Within MEAM (force field), Mn2FeNi in P4/mmm is found to have a unit-cell volume (8 atoms) of 94.84 Å³.
Within PET-MAD-S 1.6 (machine-learned potential), Ga2NAs in R3m is found to have a unit-cell volume (hexagonal axes) of 206.9 Å³ and a number of atoms in the cell of 12.
Within PET-MAD-S 1.6+D3(BJ) (machine-learned potential), In2O3 in C2/m is found to have a unit-cell volume (Z = 4) of 261.1 Å³.
AcPdIn in P-62m was studied in GGA-PBEsol, where its unit-cell volume (9 atoms) equals 224.2 Å³ and its volume per atom equals 24.91 Å³.
CaZnSi3 in I4mm was studied in rev-vdW-DF2, where its unit-cell volume (Z = 2) equals 184.8 Å³ and its volume per atom equals 18.48 Å³.
Ba2SbVO6 in Fm-3m was studied in GGA-PBEsol, where its unit-cell volume equals 528.5 Å³ and its number of formula units Z equals 4.
Within GGA-PBEsol, CuZn5O6 in P3m1 is found to have a unit-cell volume (12 atoms) of 140.3 Å³.
HfZr3Si8 in Amm2 was studied in GGA-PBE, where its unit-cell volume equals 400.7 Å³, its number of formula units Z equals 2 and its volume per atom equals 16.70 Å³.
Within r²SCAN, SrLa2P2N6 in P-1 is found to have a unit-cell volume of 169.6 Å³ and a number of atoms in the cell of 11.
Al4NP2As in P-4m2 was studied in GGA-PBEsol, where its unit-cell volume equals 142.4 Å³ and its number of formula units Z equals 1.
LiCuI2 in P4/mmm was studied in GGA-PBE, where its unit-cell volume equals 99.95 Å³, its number of formula units Z equals 1 and its volume per atom equals 24.99 Å³.
Sn3SiO8 in I-42m was studied in MACE-MPA-0 (machine-learned potential), where its unit-cell volume (24 atoms) equals 262.8 Å³.
Within r²SCAN, Sc2GaB2 in P4/mbm is found to have a unit-cell volume of 132.7 Å³ and a number of atoms in the cell of 10.
Mo2RhCu5 in Amm2 was studied in GGA-PBEsol, where its unit-cell volume (Z = 2) equals 204.3 Å³ and its volume per atom equals 12.77 Å³.
F in R-3m was studied in rVV10, where its unit-cell volume (hexagonal axes) equals 79.81 Å³ and its number of atoms in the cell equals 6.
Within GGA-PBEsol, BaZnAsF in P4/nmm is found to have a unit-cell volume (Z = 2) of 165.5 Å³.
Cu3AgBr4 in P-43m was studied in GFN1-xTB (tight binding), where its unit-cell volume equals 208.7 Å³ and its number of atoms in the cell equals 8.
Within PET-OMat-S (machine-learned potential), Bi2O2S in Pnnm is found to have a unit-cell volume of 184.4 Å³ and a number of atoms in the cell of 10.
Within MACE-MPA-0 (machine-learned potential), Hf4TiC5 in Immm is found to have a unit-cell volume of 243.8 Å³ and a number of formula units Z of 2.
Within r²SCAN, Rb2Li2Cd2SeS3 in C2 is found to have a unit-cell volume of 502.1 Å³ and a number of formula units Z of 2.
K3La3S3Te2Se in Cm was studied in MACE-MPA-0 (machine-learned potential), where its unit-cell volume equals 804.7 Å³ and its number of formula units Z equals 2.
La2S2Te in I4/mmm was studied in GGA-PBEsol, where its unit-cell volume (10 atoms) equals 289.6 Å³.
Within r2SCAN+U, lyonsite-type Li2Zn2Mo3O12 is found to have a unit-cell volume of 934.0 Å³ and a number of formula units Z of 4.
RbK2OCl in P4/mbm was studied in GGA-PBEsol, where its unit-cell volume (Z = 2) equals 273.7 Å³ and its volume per atom equals 27.37 Å³.